Simulation summary

Calculations on the copper zinc gallium antimonide CuZnGaSb2 (Pmmm) with PBE yield a volume of the conventional unit cell (Z = 1) of 110.2 Å³ and a volume per atom of 22.05 Å³. Calculations on SrGa2O4 (strontium gallate) (Pnma) with r2SCAN+D3(BJ)-ATM yield a volume of the conventional unit cell (Z = 4) of 305.6 Å³. Calculations on SrNiRuO6 (C2) with r2SCAN+U yield a volume of the conventional unit cell of 232.6 Å³ and a number of formula units Z of 2. With r2SCAN+rVV10, we obtain for HgZnSeS (P3m1) a unit cell volume of 95.72 Å³, a number of atoms in the cell of 4 and a volume per atom of 23.93 Å³. With r2SCAN, we obtain for AgGaS2 (silver gallium sulfide) (R-3m) a unit cell volume (hexagonal axes, Z = 3) of 244.7 Å³. Calculations on SiSn (C2/c) with PET-OMAD-S (machine-learned potential) yield a volume of the unit cell of 386.9 Å³ and a number of atoms in the cell of 16. Calculations on Pt2PdFe3 (P3m1) with SevenNet-l3i5 (machine-learned potential) yield a conventional cell volume (Z = 1) of 81.64 Å³ and a volume per atom of 13.61 Å³. With PBEsol, we obtain for intermetallic CoIn2 (Fddd) a volume of the conventional unit cell of 847.8 Å³ and a number of formula units Z of 16. Calculations on CaV2O6 (calcium metavanadate) (C2/m) with r2SCAN yield a unit cell volume (Z = 2) of 221.8 Å³. Calculations on intermetallic Ca3Pd8Pt (R-3m) with r2SCAN yield a unit cell volume (hexagonal axes, 36 atoms) of 657.4 Å³. Calculations on the nickel oxide Ni5O8 (C2/m) with PBEsol (remark: not the ground state; doubtful) yield a conventional cell volume (26 atoms) of 239.7 Å³ and a volume per atom of 9.219 Å³. Calculations on the tantalum nitride Ta5N6 (P63/mcm) with PET-OMAD-S (machine-learned potential) yield a volume of the conventional unit cell of 239.1 Å³ and a number of atoms in the cell of 22.